Within r²SCAN+rVV10, Bi7ZrSb24Se48 (space group Cm) is found to have a shear modulus of 11 GPa and a Young's modulus of 30 GPa.
The (101) facet of europium bismuth sulfide (Eu2BiS4) (space group Pnma) (terminated by S over Bi and Eu) was studied in r²SCAN, where its outer atoms move out from slab middle (S) equals -0.11 Å.
scandium gallium molybdenum oxide (ScGa2MoO6) (space group C2/c) (T = 600 K) was studied in r²SCAN+U, where its lattice thermal conductivity within one 100 nm grain (a) equals 4.5 W/(m K), its lattice thermal conductivity within one 100 nm grain (b) equals 5.4 W/(m K) and its lattice thermal conductivity within one 100 nm grain (c) equals 7.5 W/(m K).
Within r²SCAN, AuInS2 (space group P63/mmc) is found to have an electron mass (in the ab plane) of 0.28 m_e and an electron mass (along c) of 0.16 m_e.
Ni(111) on Na2O(111) (antifluorite structure) was studied in r²SCAN+rVV10 with HSE06 band edges, where its electron barrier equals 2.52 eV.
Within r²SCANh, vanadium technetium oxide (VTcO4) (space group I41md) is found to have a net moment of 0.0 μB/atom.
Gd5Ge3C(0001) surface (space group P63/mcm) was studied in RPBE, where its adsorption energy of C by RPBE equals 2.03 eV.
HfGeO4(001) [I41/a] with a ZrGeO4(001) [I41/a] overlayer was studied in r²SCAN+rVV10, where its work of separation equals 2.83 J/m², its shortest distance across equals 2.25 Å and its interface dipole equals -0.180 eV.
intermetallic FePd13 (space group C2/m) was studied in r²SCAN, where its states at the Fermi level equals 1.00 per eV per atom.
Within r²SCAN, YFe4B (space group P6/mmm) is found to have a reflectance (450 nm) of 53 %, a reflectance (550 nm) of 56 %, a reflectance (633 nm) of 58 % and a reflectance (650 nm) of 59 %.
hafnium nickel arsenide (Hf4NiAs) (space group P4/mcc) was studied in PBEsol+DMFT, where its largest lasting moment of a d shell in the paramagnet equals 0.071 μB, its largest instantaneous moment of a d shell equals 1.074 μB and its mass enhancement of the quasiparticles equals 1.064.
Within r²SCAN, ErFeZn2 (space group C2/m) is found to have an energy of formation of -0.3 eV/atom.
Within r²SCAN, intermetallic CaPd4Ag8 (space group I4/mmm) is found to have a mean Bader basin volume (Ca) of 14.6 Å³, a mean Bader basin volume (Pd) of 17.8 Å³ and a mean Bader basin volume (Ag) of 18.6 Å³.
Within HSE06, intermetallic Sr2Mg6Zn3 (space group P31m) is found to have a density of states within about 0.4 eV of the Fermi level of 0.529 states/eV per atom.
Within r²SCAN, sodium yttrium tantalum oxide (NaY2TaO6) (space group R3) is found to have a hole mass (in the ab plane) of 11 m_e and a hole mass (along c) of 18 m_e.
Within r²SCAN+rVV10, rubidium phosphide (Rb3P) (space group P63/mmc) is found to have a nearest neighbours (Rb–P) of 3.41 Å.
potassium magnesium aluminum fluoride (KMgAlF6) (space group Imma) was studied in r²SCAN shifted to the HSE06 gap, where its refractive index at long wavelengths equals 1.35, its electronic permittivity equals 1.82, its refractive index at 589 nm equals 1.35, its birefringence at long wavelengths equals 0.004, its birefringence at 589 nm equals 0.004 and its Abbe number equals 130.
sinnerite (Cu6As4S9) was studied in r²SCAN, where its elastic constant (C44) equals 32.2 GPa, its elastic constant (C55) equals 26.0 GPa, its elastic constant (C66) equals 26.7 GPa, its elastic constant (C14) equals -0.3 GPa, its elastic constant (C15) equals -0.6 GPa and its elastic constant (C16) equals 0.0 GPa.
Sn2Ge4SiC (space group Fmm2) was studied in PBEsol (remark: doubtful: the cell and its end members may not have kept one structure), where its energy of mixing from SnGe2C and SnGe2Si in the Pmm2 structure equals -11.26 meV/atom.
Within r²SCAN, barium copper silicide (BaCu2Si3) (space group Cmcm) is found to have a quadrupole coupling size (Cu) of 17.8 MHz and a highest NQR line (Cu) of 9.62 MHz.
Within HSE06, sodium silver gallium selenide (NaAgGa2Se4) (space group I-42m) is found to have a density of 4.711 g/cm³, a mean distance to the nearest neighbour of 2.509 Å, a lattice constant a of 5.572 Å, a lattice constant c of 13.31 Å and a mean distance from the Se site to its 4 nearest neighbours of 2.585 Å.
ZrTi3Se8 (space group R-3m) was studied in r²SCAN+rVV10, where its plasma frequency equals 0.89 eV, its rms Fermi velocity equals 2.54 ×10⁵ m/s, its resistivity times mean free path equals 182 ×10⁻¹⁶ Ω m², its lowest plasma frequency equals 0.36 eV, its highest plasma frequency equals 1.06 eV and its resistivity times mean free path along best axis equals 134 ×10⁻¹⁶ Ω m².
Within r²SCAN, NaTl(BH4)2 (space group R-3m) is found to have a hole mass (in the ab plane) of 1.1 m_e and a hole mass (along c) of 0.72 m_e.
CaPbLa2O6 (space group R3) was studied in r²SCAN, where its energy above hull equals 41 meV/atom, its cohesive energy equals 5.79 eV/atom, its density equals 6.65 g/cm³ and its formation energy with spin-orbit coupling equals -2.784 eV/atom.